DFT results

RbAgZnSe2 in Cmme, #67 by HSE06 -> unit cell volume (Z = 4) 578.8 Å³
AgGa3 in R-3m by r2SCAN -> volume of the unit cell (hexagonal axes) 209.0 Å³, number of atoms in the cell 12, volume per atom 17.42 Å³
Rb2Sc2Bi2Te in I4/mmm, #139 by optPBE-vdW -> unit cell volume (Z = 2) 547.1 Å³
PtCoNi2Si2 in P4mm by PBEsol -> conventional cell volume (6 atoms) 70.70 Å³, volume per atom 11.78 Å³
Ge4S3Se in Pmm2, #25 by r²SCAN+rVV10 -> unit-cell volume 165.5 Å³, number of formula units Z 1
MgZrN2 in R-3m, #166 by PET-OMat-S (machine-learned potential) -> unit-cell volume (hexagonal axes, 12 atoms) 139.4 Å³
Mg2Zn3S2O3 in P1, #1 by r2SCAN -> volume of the conventional unit cell 147.8 Å³, number of formula units Z 1
CdBiAs in P3m1, #156 by PBEsol -> unit-cell volume 76.66 Å³, number of formula units Z 1
Li2MgSnS4 in I-4, #82 by r2SCAN -> cell volume V (16 atoms) 356.5 Å³, volume per atom 22.28 Å³
GaAl3PAs3 in Pmm2 by SevenNet-l3i5+D3(BJ) (machine-learned potential) -> conventional cell volume 176.5 Å³, number of atoms in the cell 8
NbSiC2 in Pm, #6 by r2SCAN -> unit-cell volume (20 atoms) 240.1 Å³, volume per atom 12.01 Å³
In3Sn2 in C2/m by MACE-MPA-0 (machine-learned potential) (remark: doubtful: it relaxed to a cell whose proportions differ from the given one's by over 8%) -> unit cell volume 274.3 Å³, number of atoms in the cell 10
FeCuPd8Pt in Cm, #8 by EAM (force field) -> unit cell volume (22 atoms) 312.8 Å³
α-quartz GeO2 in P3221 by MACE-MPA-0 (machine-learned potential) -> cell volume V (9 atoms) 129.3 Å³
Li3Fe3Te2O12 in P1, #1 by r²SCAN+U -> unit cell volume (Z = 1) 212.4 Å³
TiIrPt in P63/mmc by LDA -> volume of the unit cell (6 atoms) 86.91 Å³, volume per atom 14.49 Å³
Pb2MgF6 in Aea2, #41 by r2SCAN -> unit cell volume (Z = 4) 495.4 Å³, volume per atom 13.76 Å³
CuTa2O6 in P42/mnm by MACE-MPA-0 (machine-learned potential) -> unit cell volume (18 atoms) 211.4 Å³
Cs2SCl4IBr in I4mm, #107 by LDA (remark: doubtful: it relaxed to a cell whose proportions differ from the given one's by over 8%) -> volume of the conventional unit cell 506.2 Å³, number of atoms in the cell 18, volume per atom 28.12 Å³
Zr3N2 in R-3c, #167 by r2SCAN -> unit cell volume (hexagonal axes) 433.8 Å³, number of formula units Z 6
Zr3Mo2Si3 in P63/mcm, #193 by r2SCAN -> unit cell volume (16 atoms) 271.7 Å³
CoAl3O6 in R3, #146 by r²SCAN+U -> unit cell volume (hexagonal axes) 255.6 Å³, number of formula units Z 3
Pd2AuBi in Fm-3m by PET-MAD-S 1.6 (machine-learned potential) -> volume of the unit cell (16 atoms) 292.7 Å³
V3Fe2RuSb3 in Imm2, #44 by r²SCAN+rVV10 -> conventional cell volume (Z = 2) 303.5 Å³, volume per atom 16.86 Å³
TiFeAs2 in P-3m1, #164 by r2SCAN -> conventional cell volume 149.8 Å³, number of formula units Z 2
Mg2Ga2SeS4 in P-3m1, #164 by r²SCAN+rVV10 -> cell volume 185.3 Å³, number of formula units Z 1, volume per atom 20.59 Å³
zinc-blende CdSe in F-43m, #216 by r2SCAN -> unit-cell volume (Z = 4) 231.3 Å³
Al2Hf5N3 in R-3m by r2SCAN -> conventional cell volume (hexagonal axes) 443.7 Å³, number of formula units Z 3
Hg6Cd in P4/mmm, #123 by r2SCAN -> unit-cell volume 189.8 Å³, number of formula units Z 1
BiTaO4 in I41/a, #88 by PBEsol -> cell volume V (24 atoms) 316.9 Å³, volume per atom 13.20 Å³
Sb4Se3S3 in P2/m by r²SCAN+rVV10 -> volume of the conventional unit cell 257.9 Å³, number of atoms in the cell 10, volume per atom 25.79 Å³
ZrSi3O8 in Pm, #6 by MACE-MPA-0 (machine-learned potential) -> conventional cell volume (12 atoms) 171.0 Å³